{"formula": "Au2TeS", "sg": "#8", "xc": "r2SCAN+D4", "density [g cm⁻³]": 9.30, "DOS at EF [per eV per atom]": 0.043}
{"formula": "HgNb3S6", "sg": "P-6m2", "xc": "DFT-r2SCAN", "density [g cm⁻³]": 5.30, "E_compound − E_competing phases [meV/atom]": 39, "E_coh per atom [eV per atom]": 4.81, "DOS at EF [per eV per atom]": 0.50}
{"formula": "pyrite-type IrTe2", "xc": "r2SCAN+rVV10", "density [g cm⁻³]": 10.94, "E_compound − E_competing phases [meV/atom]": 79, "E_coh per atom [eV per atom]": 4.46, "DOS at EF [per eV per atom]": 0.76, "lab value": "IrTe2 (P-3m1): density = 10.3 g/cm³ (X-ray density)"}
{"formula": "cesium cobalt oxide CsCoO2", "sg": "#64", "xc": "r2SCAN+U", "density [g cm⁻³]": 4.80}
{"formula": "intermetallic HfBe5", "sg": "#191", "xc": "DFT-PBE", "density [g cm⁻³]": 6.09, "E_compound − E_competing phases [meV/atom]": -17, "E_coh per atom [eV per atom]": 4.40, "DOS at EF [per eV per atom]": 0.27, "lab value": "density = 6.006 g/cm³ (X-ray density)"}
{"formula": "sodium thallium vanadium selenide NaTl2VSe4", "sg": "#121", "xc": "r2SCAN+rVV10", "density [g cm⁻³]": 6.07, "E_compound − E_competing phases [meV/atom]": 4, "E_coh per atom [eV per atom]": 3.47}
{"formula": "nickel oxide Ni7O8", "sg": "#225", "xc": "r2SCAN+U", "density [g cm⁻³]": 6.27, "E_compound − E_competing phases [meV/atom]": -15}
{"formula": "TaOI2", "sg": "#12", "xc": "r2SCAN+D4", "density [g cm⁻³]": 6.83, "E_compound − E_competing phases [meV/atom]": -16}